{"compound": "Tl4GeSiS6", "space_group": "#1", "method": "r²SCAN+rVV10", "⟨q_Bader⟩(Tl) [e]": 0.63, "⟨q_Bader⟩(Ge) [e]": 1.40, "⟨q_Bader⟩(Si) [e]": 2.67, "⟨q_Bader⟩(S) [e]": -1.10}
{"compound": "cubic ZnS(110)/marcasite-type OsSb2(110) heterojunction", "method": "r²SCAN+rVV10 with HSE06 band edges", "valence band step from the substrate to the film [eV]": -1.17, "conduction band step from the substrate to the film [eV]": 1.35}
{"compound": "NaCoF3", "space_group": "#62", "method": "r²SCAN+U", "average Bader volume per Na atom [Å3]": 8.1, "average Bader volume per Co atom [Å3]": 9.1, "average Bader volume per F atom [Å3]": 13.8}
{"compound": "PbGe4O9", "space_group": "C2", "method": "DFT (r2SCAN)", "me* at 7° from c [m_0]": 0.83, "electron effective mass m* along a direction tilted 7° from the reciprocal axis a* [m_0]": 8.6, "effective electron mass in the b direction [m_0]": 21}
{"compound": "La3TiO6", "space_group": "#36", "method": "r²SCAN+U", "magnetisation μ0M [T]": 0.072}
{"compound": "Mg4NiPt3", "space_group": "#139", "method": "DFT (r2SCAN)", "Fermi-level DOS projected onto Ni 3d orbitals (per eV per Ni atom)": 0.61, "Fermi-level DOS projected onto Pt 5d orbitals (per eV per Pt atom)": 0.24}
{"compound": "CaMg2Au4Al", "space_group": "#166", "method": "DFT (r2SCAN)", "real part of the dielectric function at 633 nm": -13, "imaginary relative permittivity (2nk) at 633 nm": 17}
{"compound": "Sr5Co2N4", "space_group": "#130", "method": "hybrid DFT (HSE06)", "theoretical VBM–CBM gap [eV]": 1.39}
{"compound": "Sc2InAl2N5", "space_group": "#166", "method": "DFT (PBEsol)", "frequency of the lowest Γ-point optical mode (negative values denote imaginary frequencies) [cm⁻¹]": 99.44, "average ε∞": 8.565, "orientation-averaged phonon thermal conductivity at room temperature [W/(m K)]": 10.88, "κ_lat ⊥ c at room temperature [W/(m K)]": 13.25, "phonon thermal conductivity along the c-axis at room temperature [W/(m K)]": 6.120, "directionally averaged lattice thermal conductivity at room temperature without isotope scattering [W/(m K)]": 10.88}
{"compound": "Pr3NiTe", "space_group": "Cmcm", "method": "DFT (r2SCAN)", "G-modulus [GPa]": 16, "elastic modulus (E) [GPa]": 43}
{"compound": "BaPd8P2", "space_group": "#12", "method": "DFT (r2SCAN)", "⟨ε2^inter⟩ (800–2500 nm)": 34}
{"compound": "Pb3SnBeTe5", "space_group": "#160", "method": "DFT (PBEsol)", "enthalpy of formation [eV per atom]": -0.21}
{"compound": "LiIr2SnGe2", "space_group": "#194", "method": "DFT (r2SCAN)", "mean atomic volume [Å³ per atom]": 15.8}
{"compound": "TiCoRhIr", "space_group": "#47", "method": "DFT (r2SCAN)", "DOS at the Fermi level [per eV per atom]": 0.65}
{"compound": "ZrV2Ti3Ge2Si", "space_group": "#38", "method": "MACE-MPA-0 (machine-learned potential)", "mean atomic volume [Å³ per atom]": 16.1}
{"compound": "CuScSnTe3", "space_group": "#62", "method": "r²SCAN+rVV10", "effective mass of electrons [m_0]": 0.51}
{"compound": "SrTe2", "space_group": "#140", "method": "r²SCAN+rVV10", "ΔE_hull [meV atom⁻¹]": 13, "cohesive energy (E_coh) [eV per atom]": 3.66, "ρ_calc [g/cm3]": 5.51, "spin-orbit-corrected formation energy per atom [eV per atom]": -1.340}
{"compound": "BaMgO2", "space_group": "#152", "method": "DD-r²SCANH with spin-orbit coupling", "theoretical VBM–CBM gap [eV]": 6.05}
{"compound": "GeSiO4", "space_group": "#65", "method": "hybrid DFT (HSE06)", "enthalpy of formation [eV per atom]": -2.20}
{"compound": "spinel zinc gallate", "method": "DD-RSH-CAM with spin-orbit coupling", "theoretical Eg^dir − Eg (DD-RSH-CAM) [eV]": 0.18}
{"compound": "Mo3GaC2", "space_group": "#194", "method": "DFT (r2SCAN)", "theoretical VBM–CBM gap [eV]": 0.00}
{"compound": "AgScSnSe4", "space_group": "Imma", "method": "r²SCAN+rVV10", "mean phonon frequency ⟨ω⟩ for Ag atoms [cm⁻¹]": 84, "mean phonon frequency ⟨ω⟩ for Sc atoms [cm⁻¹]": 189, "mean phonon frequency ⟨ω⟩ for Sn atoms [cm⁻¹]": 119, "mean phonon frequency ⟨ω⟩ for Se atoms [cm⁻¹]": 143}
{"compound": "Li16Ta2ON8", "space_group": "#148", "method": "DFT (r2SCAN)", "εs": 9.4}
{"compound": "monoclinic terbium oxyhydroxide", "method": "DFT (r2SCAN)", "vibrational free energy F_vib at T = 50 K [meV atom⁻¹]": 117, "vibrational free energy F_vib at T = 100 K [meV atom⁻¹]": 116, "vibrational free energy F_vib at T = 200 K [meV atom⁻¹]": 107, "vibrational free energy F_vib at T = 298 K [meV atom⁻¹]": 91, "vibrational free energy F_vib at T = 600 K [meV atom⁻¹]": 9, "vibrational free energy F_vib at T = 1000 K [meV atom⁻¹]": -151}
{"compound": "Ag2Se2O7", "space_group": "#2", "method": "DFT (r2SCAN)", "compression modulus [GPa]": 36}
{"compound": "EuNiB3O7", "space_group": "#67", "method": "r²SCAN+U", "enthalpy of formation [eV per atom]": -2.64}
{"compound": "ZnSiAs2", "space_group": "R3m", "system": "at 1.5 GPa", "method": "DFT (r2SCAN)", "remark": "without LO-TO splitting", "highest-frequency Γ mode without LO–TO splitting [cm⁻¹]": 449}
{"compound": "Ba2Pd(AsO4)2", "space_group": "#12", "method": "DFT (r2SCAN)", "elastic stiffness constant C44 [GPa]": 11.6, "elastic stiffness constant C55 [GPa]": 21.7, "elastic stiffness constant C66 [GPa]": 17.6, "elastic stiffness constant C15 [GPa]": 2.1, "elastic stiffness constant C25 [GPa]": 5.6, "elastic stiffness constant C35 [GPa]": -4.7}
{"compound": "Cu2ZnSiTe2S2", "space_group": "#42", "method": "DFT (r2SCAN)", "rms displacement of Si along the a axis at 298 K [Å]": 0.096, "u_rms(Si) along b at 298 K [Å]": 0.088, "rms thermal displacement of Si atoms parallel to c at 298 K [Å]": 0.090, "rms displacement of Te along the a axis at 298 K [Å]": 0.104, "u_rms(Te) along b at 298 K [Å]": 0.091, "rms thermal displacement of Te atoms parallel to c at 298 K [Å]": 0.095}
{"compound": "Sr2BiV3O11", "space_group": "P-1", "method": "DFT (r2SCAN)", "Fröhlich polaron constant α of conduction electrons": 8.44, "hole Fröhlich coupling constant": 7.90, "average LO phonon energy [meV]": 47}
{"compound": "HfNbMo", "space_group": "I4mm", "method": "DFT (r2SCAN)", "DOS at the Fermi level [per eV per atom]": 1.26}
{"compound": "Sc3HgO", "space_group": "#221", "method": "DFT (r2SCAN)", "number of electrons in occupied 3d states per Sc atom": 1.9, "centroid of the occupied Sc 3d PDOS (EF = 0) [eV]": -2.14, "number of electrons in occupied 5d states per Hg atom": 9.8, "centroid of the occupied Hg 5d PDOS (EF = 0) [eV]": -7.81, "number of electrons in occupied 2p states per O atom": 4.9, "centroid of the occupied O 2p PDOS (EF = 0) [eV]": -7.13}